DFT results

Mo2Ge [P4/nmm] by r2SCAN => wavenumber of the lowest-lying optical phonon at the Brillouin zone centre (negative if imaginary) 103.4 cm⁻¹
TlAg2F6 [P21/c, #14] by r2SCAN => Drude plasma frequency 0.68 eV, root-mean-square Fermi velocity 1.14 ×10⁵ m/s, electrical resistivity times electron MFP 127 ×10⁻¹⁶ Ω m², smallest principal plasma frequency 0.27 eV, maximum Drude plasma frequency 0.95 eV, product of resistivity and electron mean free path along the most favourable axis 66.8 ×10⁻¹⁶ Ω m²
LaCr2AmO6 [Pmc21, #26] by r2SCAN+U => magnetic moment at the Am site 5.47 μB
LaRuIn [P-62m, #189] by PET-OMAD-S (machine-learned potential) => stiffness matrix element C44 40.18 GPa, Poisson's ratio (Voigt–Reuss–Hill average) 0.421